With r²SCAN, we obtain for CaThAl4C4 (P-3m1) a unit cell volume of 133.2 Å³ and a number of atoms in the cell of 10.
Calculations on AgCu3Ni2Sn2 (R3m) with PET-OMat-S (machine-learned potential) yield a cell volume (hexagonal axes, 24 atoms) of 352.0 Å³.
Calculations on wurtzite ZnS (P63mc) with PBEsol yield a volume of the conventional unit cell of 77.02 Å³, a number of atoms in the cell of 4 and a volume per atom of 19.25 Å³.
With PBE+U, we obtain for Fe3SO6 (R3) a cell volume (hexagonal axes, 30 atoms) of 374.1 Å³ and a volume per atom of 12.47 Å³.
Calculations on ZnHfN2 (I4_1/amd) with r²SCAN yield a unit cell volume of 180.5 Å³, a number of formula units Z of 4 and a volume per atom of 11.28 Å³.
With PBEsol, we obtain for Ag4Cl2IBr (Aem2) a volume of the unit cell of 898.5 Å³ and a number of atoms in the cell of 32.
With HSE06, we obtain for Ca2ScTaO6 (Fm-3m) a unit cell volume of 514.2 Å³ and a number of formula units Z of 4.
Calculations on W2IrRh (Cmmm) with OFR2 yield a unit cell volume (Z = 2) of 117.3 Å³ and a volume per atom of 14.66 Å³.
Calculations on Ta5VCN2 (P3m1) with PBEsol yield a conventional cell volume (Z = 1) of 116.0 Å³.
With r²SCAN, we obtain for NaRaH3 (Pm-3m) a unit cell volume of 81.60 Å³ and a number of formula units Z of 1.
With r2SCAN+rVV10, we obtain for Tl16Hg7RuTe16 (P1) a conventional cell volume of 1328 Å³ and a number of atoms in the cell of 40.
Calculations on PbMg2CdZn2Se6 (Cm) with r²SCAN yield a unit cell volume (Z = 2) of 632.3 Å³.
With optB88-vdW, we obtain for Y2NiZn (Fm-3m) a unit-cell volume (Z = 4) of 325.1 Å³ and a volume per atom of 20.32 Å³.
With r²SCAN, we obtain for HfPdCu (P4/mmm) a volume of the conventional unit cell of 95.20 Å³ and a number of formula units Z of 2.
With r2SCAN+rVV10, we obtain for PbTa2S2 (P-3m1) a unit cell volume of 104.1 Å³, a number of formula units Z of 1 and a volume per atom of 20.83 Å³.
With LDA, we obtain for YSc4GaN6 (P-3m1) a volume of the unit cell of 132.6 Å³ and a number of atoms in the cell of 12.